Computed values

Compound & Space group & Theory & Result \\
\hline
CsSnCl2Br & Cm & SOGGA & unit-cell volume 354.3 Å³; number of formula units Z 2; volume per atom 35.43 Å³ \\
CaGeCl4 & P2/c & vdW-DF-cx & unit cell volume (12 atoms) 315.2 Å³; volume per atom 26.27 Å³ \\
Cu3Ni4Ge2 & P-3m1 & HSE06 & unit-cell volume (Z = 1) 103.8 Å³; volume per atom 11.53 Å³ \\
Zn₃BN₃ & R3c, No. 161 & r²SCAN & cell volume V (hexagonal axes, Z = 6) 443.1 Å³; volume per atom 10.55 Å³ \\
Ti₅AgZn₆ & Immm, No. 71 & r²SCAN & volume of the conventional unit cell 370.3 Å³; number of formula units Z 2; volume per atom 15.43 Å³ \\
Mg₃Nb₆O₁₁ & P3̄m1, No. 164 & r2SCAN+rVV10 & unit cell volume 235.0 Å³; number of formula units Z 1 \\
SmLuO₃ & Pnma, No. 62 & r²SCAN & volume of the conventional unit cell 280.6 Å³; number of formula units Z 4 \\
BaPdBiSb & Cmcm, No. 63 & r2SCAN+rVV10 & unit cell volume (16 atoms) 467.0 Å³; volume per atom 29.19 Å³ \\
Ca2AlNbO6 & Fm-3m & HSE06 & volume of the conventional unit cell (Z = 4) 448.7 Å³ \\
Y(CN₂)F & P2₁/m, No. 11 & r²SCAN & unit cell volume (Z = 2) 121.5 Å³ \\
B2 PdIn & - & WC & volume of the conventional unit cell (Z = 1) 34.33 Å³; volume per atom 17.17 Å³ \\
ZrSnHf2Si2O12 & C2 & LDA & unit cell volume (36 atoms) 716.5 Å³ \\